First-principles data

r2SCAN with HSE06 band edges gives Cl on O's site in Ga2O3 (Pbcn) (site 8d at 0.15 0.39 0.4, in the growth that favours it most) (remark: further charges may be stable) a formation energy with Fermi level in mid gap of 1.83 eV.
r2SCAN with HSE06 band edges predicts that Sn vacancy in half-Heusler ZrNiSn (F-43m) (in the growth that favours it most) (remark: further charges may be stable) has a formation energy with Fermi level in mid gap of 3.51 eV.
r2SCAN with HSE06 band edges gives Cl_O in SrY2O4 (strontium yttrium oxide) (No. 63) (Wyckoff position 4c at (0, 0.45, 0.25), growth conditions giving the defect its lowest formation energy) a formation energy with Fermi level in mid gap of 0.15 eV.
r2SCAN with HSE06 band edges gives Mg_i in CaMg2N2 (calcium magnesium nitride) (No. 164) (under the most favorable growth conditions for the defect) (remark: further charges may be stable) a formation energy with Fermi level in mid gap of 2.63 eV.
r2SCAN+rVV10 with HSE06 band edges predicts that H_i in Ba2HfSe2S2 (No. 139) (under the most favorable growth conditions for the defect) has a formation energy with Fermi level in mid gap of 0.74 eV.
r2SCAN with HSE06 band edges predicts that Cl_O in tuite (Ca3(PO4)2) (Wyckoff site 18h, x = 0.16, y = 0.84, z = 0.57, growth conditions giving the lowest defect formation energy) has a formation energy with Fermi level in mid gap of 3.92 eV.
r2SCAN with HSE06 band edges gives S_i in SnS2 (tin sulfide) (No. 227) (under the most favorable growth conditions for the defect) (remark: further charges may be stable) a formation energy with Fermi level in mid gap of 1.26 eV.
r2SCAN with HSE06 band edges gives Co on Zn's site in Zn2Si2As3P (C2) (in the growth that favours it most) a formation energy with Fermi level in mid gap of 1.02 eV.
r2SCAN with HSE06 band edges gives Ag_Mg in Ag2MgSiS4 (No. 82) (under the most favorable growth conditions for the defect) (remark: further charges may be stable) a formation energy with Fermi level in mid gap of -0.19 eV.
r2SCAN with HSE06 band edges predicts that V_Zr in BaZrO3 (barium zirconium oxide) (No. 167) (under the most favorable growth conditions for the defect) has a formation energy with Fermi level in mid gap of 2.28 eV.
r2SCAN+rVV10 with HSE06 band edges gives Te vacancy in Al2TeSe2 (I41md) (in the growth that favours it most) (remark: further charges may be stable) a formation energy with Fermi level in mid gap of 1.92 eV.
r2SCAN+rVV10 with HSE06 band edges gives Se_Te in SrCaTeSe (No. 160) (under the most favorable growth conditions for the defect) a formation energy with Fermi level in mid gap of 0.02 eV.
r2SCAN+rVV10 with HSE06 band edges gives Si on Ga's site in wurtzite GaSb (P63mc) (in the growth that favours it most) a formation energy with Fermi level in mid gap of 0.89 eV.
r2SCAN+rVV10 with HSE06 band edges predicts that V_In in orthorhombic LiInSe2 (under the most favorable growth conditions for the defect) (remark: further charges may be stable) has a formation energy with Fermi level in mid gap of 2.48 eV.
r2SCAN with HSE06 band edges predicts that V_B in MgSn(BO3)2 (No. 148) (under the most favorable growth conditions for the defect) has a formation energy with Fermi level in mid gap of 5.13 eV.
r2SCAN with HSE06 band edges gives Er_Hf in Er2HfS5 (erbium hafnium sulfide) (No. 62) (under the most favorable growth conditions for the defect) (remark: further charges may be stable) a formation energy with Fermi level in mid gap of 0.41 eV.